DFT results

At the r2SCAN level, La2Tc2O7 (space group #227) shows a volume of 13.4 Å³ per atom.
At the r2SCAN+U level, Ag2AuNpCl8 (space group P-1) shows a formation energy of -1.15 eV per atom.
According to r2SCAN, a (10-11) slab of Ru2B3 (space group #194) (B termination above B and RuB) has a tensile surface stress averaged over directions of 1.0 N/m.
According to r2SCAN, Sr3Al8 (space group Immm) has an interband ε2 (3 eV) of 15 and an interband ε2 (5 eV) of 4.0.
At the HISS level, CsRbGeBr2Cl2 (space group I4mm) shows a mean electron effective mass of 0.24 electron masses.
At the r2SCAN level, TbOs2Si2 (space group I4/mmm) shows a shear modulus of 92.8 GPa, a Young's modulus of 237 GPa, a Poisson ratio of 0.28, a density of 11.8 g/cm³, a hydrostatic bulk modulus of 177 GPa and a universal anisotropy index of 0.15.
At the GAM level, Ag4NiAu (space group #123) (in the Rh4NiAu lattice) shows a density of states within about 0.2 eV of the Fermi level of 0.390 states/eV per atom.
According to SevenNet-l3i5+D3(BJ) (machine-learned potential), Zn6S3Se2Te (space group #156) (+0.75% isotropic strain within the (0001) plane) has a lowest optical phonon at the zone centre (negative if imaginary) of 22.58 cm⁻¹.
According to r2SCAN, HoNi4Au (space group #216) has a colour CIELAB (L*) of 84, a colour CIELAB (a*) of -2, a colour CIELAB (b*) of 7 and a colour CIELAB (C*) of 7.
According to r2SCAN, Sc2AsSe (space group P4/mmm) has an electrons per atom (filled shells, Se 4p) of 4.7 and a band centre from the Fermi level (filled shells, Se 4p) of -5.18 eV.
According to r2SCAN, Ca3Zn2Ga4 (space group #12) has a colour CIELAB (L*) of 80, a colour CIELAB (a*) of -1, a colour CIELAB (b*) of 5 and a colour CIELAB (C*) of 5.
At the r2SCAN+rVV10 level, Na2Pb(OH)6 (space group #148) shows an electron mass (in the ab plane) of 0.52 m_e and an electron mass (along c) of 0.63 m_e.
At the r2SCAN level, Li2BeCl4 (space group #62) shows an electron Frohlich coupling of 2.86, an electron polaron binding of 140 meV, an electron polaron mass of 0.90 m_e, a hole Frohlich coupling of 5.67 and a mean longitudinal polar phonon of 47 meV.
According to r2SCAN+rVV10, P4/mmm NbIr(101) on I4/mmm Bi2O2Te(112) has a shortest distance across of 1.92 Å.
At the PET-OMat-S (machine-learned potential) level, Mn7Al2 (space group #164) shows a formation energy of -0.16 eV per atom.
At the r2SCAN level, LiSrSbS3 (space group #14) shows an energy above hull of 1 meV/atom, a cohesive energy of 3.82 eV/atom, a density of 3.50 g/cm³ and a formation energy with spin-orbit coupling of -1.352 eV/atom.
According to r2SCAN, TaFePt6 (space group #123) has a cohesive energy with spin-orbit coupling of 5.91 eV/atom.
According to r2SCAN, barium tetraborate (space group #31) has an isochoric specific heat at 298 K of 0.535 J/(g K).
According to r2SCAN+rVV10, RbBaPS4 (space group #62) has a mean Bader charge (Rb) of 0.85 e, a mean Bader charge (Ba) of 1.52 e, a mean Bader charge (P) of 1.61 e and a mean Bader charge (S) of -0.99 e.
According to PET-OMat-S (machine-learned potential), Lu4CuIn3 (space group #123) has a formation energy of -0.39 eV per atom.
According to r2SCAN, La2Y2In3 (space group #65) has a mean Bader charge (La) of 0.60 e, a mean Bader charge (Y) of 1.38 e and a mean Bader charge (In) of -1.32 e.
At the r2SCAN level, Ba2Al3Si2 (space group #12) shows a colour CIELAB (L*) of 73, a colour CIELAB (a*) of 3, a colour CIELAB (b*) of -4 and a colour CIELAB (C*) of 5.
According to r2SCAN, CuAu7Al2 (space group #139) has a states at the Fermi level of 0.31 per eV per atom.
According to HSE06, Li on Mg's site in Mg2HgZnS4 (space group I-42m) has a transition level above valence band (+1/-1) of 0.77 eV and a transition level below conduction band (+1/-1) of 2.02 eV.
At the r2SCAN+U level, CaCrO(PO4) (space group C2/c) (at 300 K) shows a cubic forces at classical thermal displacements percent of harmonic of 13, a four phonon percent of heat carrying phonons scattering of 13 and a tunnelling percent of conductivity of 13.
At the HSEsol level, Pb7AuSn8Te16 (space group #8) (ISPIN = 1) shows a computed band gap of 0.00 eV.
According to r2SCAN+U, Li3Co3(PO4)4 (space group P1) has a computed least direct gap of 1.11 eV.
At the PET-OMat-S (machine-learned potential) level, PdNi2Zn (space group #123) shows a formation energy of -0.16 eV per atom.
At the HSE06 level, Ag2CuMgF6 (space group P21/c) shows a computed band gap of 3.91 eV.
At the r2SCAN level, CaVF7 (space group #11) shows an energy above hull of 83 meV/atom, a cohesive energy of 4.73 eV/atom and a density of 3.44 g/cm³.
According to r2SCAN, Hf3IrAl3Si2 (space group #189) has a states at Fermi level with spin-orbit coupling of 0.51 per eV per atom and a cohesive energy with spin-orbit coupling of 5.71 eV/atom.
According to r2SCAN+rVV10, antimony-121 Mössbauer spectra of La2MgCoSb (space group #123) has an isomer shift against InSb (Sb) of 0.94 mm/s, a quadrupole coupling (Sb) of -0.39 mm/s, a field gradient Vzz (Sb) of 0.88 ×10²¹ V/m² and a field gradient's asymmetry (Sb) of 0.00.